Calculated properties

| compound | symmetry | theory | result |
|---|---|---|---|
| V4N3 | I4/mmm | r2SCAN+D3(BJ)-ATM+SOC | cell volume 130.2 Å³; number of atoms in the cell 14 |
| TiTaGe2 | P4/mmm | PBEsol | unit cell volume 63.47 Å³; number of formula units Z 1; volume per atom 15.87 Å³ |